Calculated properties

crystal & symmetry & case & theory & remark & result & measured \\
\hline
Zr2Ni9Sb & P4/mmm & - & r2SCAN meta-GGA & - & R(450 nm) 56 %; R(550 nm) 57 %; R(633 nm) 62 %; R(650 nm) 62 % & - \\
rhombohedral AlGa$_3$N$_3$P & R3m, #160 & As replacing N, 1 out of 12 & DFT (PBEsol) & - & ΔE$_{sub}$ 1.25 eV & - \\
grattarolaite (Fe$_3$O$_7$P) & - & - & r²SCAN+U & - & vibrational free energy at 50 K 80 meV per atom; vibrational free energy at 100 K 79 meV per atom; vibrational free energy at 200 K 71 meV per atom; vibrational free energy at 298 K 57 meV per atom; vibrational free energy at 600 K -21 meV per atom; vibrational free energy at 1000 K -178 meV per atom & - \\
orthorhombic In$_2$Al$_2$SbTe$_3$ & Imm2, #44 & - & PET-OMat-S (machine-learned potential) & - & formation energy per atom -0.18 eV atom⁻¹ & - \\
monoclinic PtMn$_2$Se$_6$ & C2/m, #12 & temp. 600 K & r²SCAN+rVV10 & - & third- to second-order force ratio F$_3$/F$_2$ in percent at classical thermal displacements 25; Γ$_{4ph}$ as a percentage of Γ$_{total}$ for heat-carrying phonons 11; wave-like tunneling share of κ$_L$ in percent 1 & - \\
monoclinic SiTe & Cm, #8 & holes & HSE06 + SOC & - & (PF/τ)_max (300 K) 13 ×10¹⁰ W/(m K² s); (PF/τ)_max (600 K) 28 ×10¹⁰ W/(m K² s); (PF/τ)_max (900 K) 45 ×10¹⁰ W/(m K² s) & - \\
orthorhombic NiScLu$_2$C$_4$ (112) surface & Immm, #71 & slab: large & RPBE & - & RPBE ΔE$_{ads}$(*O) -2.007 eV & - \\
cubic MnPbCs$_2$Cl$_6$ & Fm$\bar{3}$m, #225 & - & r²SCAN+U+rVV10 & - & unsigned on-site spin magnetic moment (Mn, w/ SOC) 4.45 μB & - \\
trigonal PdBa$_2$Ge$_6$ & P$\bar{3}$m1, #164 & - & r2SCAN meta-GGA & - & nearest-neighbour Pd–Ge distance 2.56 Å; nearest-neighbour Ba–Ge distance 3.48 Å & - \\
rhombohedral Pt$_7$Ni$_9$ & R$\bar{3}$m, #166 & - & r2SCAN meta-GGA & - & maximum magnetic moment on an individual atom 1.01 μB; net magnetization 0.54 T; absolute value of the spin polarization at E$_F$ 46 %; FM stabilisation energy against the most favourable competing order 50 meV per magnetic atom & - \\
monoclinic Fr$_3$PuO$_4$(OH)$_2$·3H$_2$O & C2/c, #15 & - & r²SCAN+U & - & net magnetization 0.039 T & - \\
cubic AgPdZrMg & F$\bar{4}$3m, #216 & - & r2SCAN meta-GGA & without LO-TO splitting & maximum zone-center phonon frequency (no LO-TO splitting) 247 cm⁻¹ & - \\
CuAu (101)–tetragonal zirconia-structured HfO$_2$ (101) interface & - & - & r²SCAN+rVV10 with HSE06 band edges & - & φ$_{Bn}$ 2.46 eV & - \\
Zr$_{0.25}$Hf$_{0.75}$O$_2$ & P2$_1$/c, #14 & disordered solid solution & HSE06 hybrid DFT & - & computed band-gap energy (incl. SOC) 5.49 eV; computed minimum direct energy gap 5.55 eV; computed bandgap bowing coefficient b 0.42 eV & - \\
Sc4NiAl & F-43m & - & r2SCAN meta-GGA & - & net magnetization 0.070 T; spin polarisation P(E$_F$) 6 % & - \\
cubic WO$_3$ & I$\bar{4}$3m, #217 & - & HSE06 hybrid DFT & - & computed minimum direct energy gap 2.69 eV & WO3 (P21/c): smallest direct gap = 3.5 eV (direct optical gap, photoelectrochemical) \\
Li3Ce2PuS6 & C2/m & - & r2SCAN meta-GGA & - & net magnetization 0.31 T & - \\
hexagonal GaKSi & P6$_3$/mmc, #194 & - & r²SCAN+D3(BJ) & - & volume 26.6 Å³/atom & - \\
monoclinic CuAgGeSe$_3$ & Cc, #9 & N replacing Se, position 4a, x/a = 0.37, y/b = 0.07, z/c = 0.63 & HSE06 hybrid DFT & - & ε(0/-) − E$_v$ 0.16 eV; E$_c$ − ε(0/-) 0.29 eV & - \\
orthorhombic TiNaK$_2$F$_6$ & Immm, #71 & - & r²SCAN+U & - & effective density of states in the valence band at 300 K 8.1e+20 per cm³ & - \\
monoclinic PuPbNa$_2$Se$_4$ & P2/m, #10 & - & r²SCAN+rVV10 shifted to the HSE06 gap & - & computed E$_{onset}$ − E$_g$ 0.14 eV; threshold energy for direct absorption of 10 per micrometer 1.73 eV; direct-transition absorption coefficient α(589 nm) 8.4 per μm; maximum theoretical PV efficiency for a 0.5-micrometer-thick absorber (direct absorption only) 19.0 % & - \\
AgPbBiBr6 & P-31c & - & r²SCAN+rVV10 & - & average Bader volume of Ag 19.7 Å^3; average Bader volume of Pb 25.7 Å^3; average Bader volume of Bi 22.0 Å^3; average Bader volume of Br 37.6 Å^3 & - \\
YBiTe & P4/nmm & - & r²SCAN+rVV10 & - & centroid of the occupied Te 5s PDOS (E$_F$ = 0) -10.89 eV; number of electrons in occupied 5p states per Te atom 4.6; centroid of the occupied Te 5p PDOS (E$_F$ = 0) -2.52 eV & - \\
cubic RuCoTiSi & F$\bar{4}$3m, #216 & - & r2SCAN meta-GGA & - & ratio of absorption cross-section to particle volume for a small sphere suspended in water at wavelengths of 400 to 700 nm 5.5 μm²/μm³; ratio of absorption cross-section to particle volume for a small sphere suspended in water at wavelengths of 700 to 1350 nm 3.1 μm²/μm³ & - \\